Simulation summary

HgCs₂O₂(110) slab (I4/mmm), outermost layer HgCs2O2, subsurface HgCs2O2, from the bulk band edges | HSE06 hybrid DFT | VBM depth below vacuum 4.58 eV
LiEu₂CN₂Br₃(100) slab (Fd3̄m), outermost layer half a layer of Br, subsurface Br, from the bulk band edges | r2SCAN meta-GGA | VBM depth below vacuum 3.40 eV
BeCu₂SiS₄(001) slab (I4̄2m), outermost layer half a layer of Cu, subsurface 2 S, from the bulk band edges | HSE06 hybrid DFT | VBM depth below vacuum 5.00 eV
NaK₂I₃(100) slab (Immm), film thickness 7.2 Å | HSE06 hybrid DFT | VBM depth below vacuum 5.87 eV
SbTeBr(101) slab (Pnma) | r2SCAN+D4 | VBM depth below vacuum 5.71 eV
AlCd₂AgS₄(001) slab (I4̄2m), outermost layer half a layer of Cd, subsurface 2 S, from the bulk band edges | HSE06 hybrid DFT | VBM depth below vacuum 6.22 eV
BaZrAs₂O₈(101) slab (C2/m) | r2SCAN meta-GGA | VBM depth below vacuum 7.18 eV
Sr6CaZr(BO3)6 (R-3), (3-2-12) surface, ending in O over O, from the bulk band edges | HSE06 hybrid DFT | VBM depth below vacuum 7.02 eV
Ba3Ce2(CO3)5F2 (C2/m), (001) surface, ending in F over Ba, from the bulk band edges | HSE06 hybrid DFT | VBM depth below vacuum 4.66 eV
Na3Ca2BiO6 (Fddd), (001) surface, ending in Na over CaO2, from the bulk band edges | HSE06 hybrid DFT | VBM depth below vacuum 5.39 eV
AlBa₃As₃(201) slab (Cmce), outermost layer Ba, subsurface As, Ba, As, Al, Ba, As and Ba, from the bulk band edges | HSE06 hybrid DFT | VBM depth below vacuum 3.14 eV
Sr2CoNbO6 (Fm-3m), (100) surface, ending in Sr2O2 over CoNbO4, from the bulk band edges | r2SCAN+U | VBM depth below vacuum 4.05 eV